Computed values

| compound | symmetry | functional | elastic constant C44 [GPa] | Poisson's ratio (Hill average) | longitudinal speed of sound in a polycrystal [km/s] | transverse speed of sound in a polycrystal [km/s] | elastic Debye temperature [K] |
|---|---|---|---|---|---|---|---|
| CdLuAsS | R3m | PET-MAD-S 1.6 (machine-learned potential) | 8.96 | 0.404 | 3.348 | 1.345 | 149.0 |
| K2Pb2AsP | R3m | SevenNet-l3i5 (machine-learned potential) | 3.80 | 0.332 | 2.450 | 1.230 | 125.6 |